{"formula": "chalcopyrite zinc germanium arsenide", "sg": "I4̄2d, #122", "case": "-3% [100] uniaxial strain", "xc": "DD-r²SCANH", "calculated smallest direct gap [eV]": 0.873, "observed": "unstrained ZnGeAs2 (chalcopyrite, I-42d): band gap 1.15 eV (at Γ)"}
{"formula": "orthorhombic Ga2 N1 Ta4", "sg": "Pbam, #55", "case": "neutral nitrogen vacancy, 28-atom host supercell", "xc": "HSE06", "density of states within about 0.4 eV of the Fermi level [states/eV per atom]": 0.362}
{"formula": "hexagonal C3 Ca3 Ir1 N3", "sg": "P6₃/m, #176", "case": "Ir-193 Mossbauer data", "xc": "r²SCAN", "isomer shift against Ir metal (Ir) [mm/s]": 0.70}
{"formula": "orthorhombic Mo5 Ta1 W6", "sg": "Immm, #71", "xc": "r²SCAN", "colour CIELAB (L*)": 80, "colour CIELAB (a*)": 1, "colour CIELAB (b*)": 1, "colour CIELAB (C*)": 1}
{"formula": "triclinic Li2 Ni1 O8 W2", "sg": "P1̄, #2", "case": "at T = 300 K", "xc": "r²SCAN+U", "lattice thermal conductivity (a) [W/(m K)]": 6.0, "lattice thermal conductivity (b) [W/(m K)]": 5.4, "lattice thermal conductivity (c) [W/(m K)]": 5.2}
{"formula": "rhombohedral C₁₂H₂₄Br₂N₆S₃Zn", "sg": "R3, #146", "xc": "r²SCAN+rVV10", "elastic constant (C11) [GPa]": 29.6, "elastic constant (C12) [GPa]": 12.6, "elastic constant (C13) [GPa]": 10.9, "elastic constant (C33) [GPa]": 17.8, "elastic constant (C44) [GPa]": 6.9, "elastic constant (C14) [GPa]": 0.1}
{"formula": "rhombohedral La2 O6 Sn1 Sr1", "sg": "R3̄, #148", "case": "-4.5% [112̄0] uniaxial strain", "xc": "r²SCAN", "static permittivity": 24}
{"formula": "tetragonal Al4 C4 Th1", "sg": "I4/m, #87", "case": "temperature: 900, bands: hse06, carriers: electrons, doping: 19", "xc": "AMSET without the carriers' screening of phonons (r²SCAN's bands fitted to HSE06's, with spin-orbit coupling)", "Seebeck coefficient with 10¹⁹ electrons per cm³ at 900 K by AMSET [μV/K]": -155, "peak power factor with electrons at 900 K by AMSET [μW/(cm K²)]": 11.1, "peak power factor with electrons at 900 K by AMSET along the best axis [μW/(cm K²)]": 21.9, "ratio of the best axis's peak power factor with electrons at 900 K by AMSET to the worst axis's at that doping": 3.8, "peak figure of merit with electrons at 900 K for an assumed lattice": 0.63}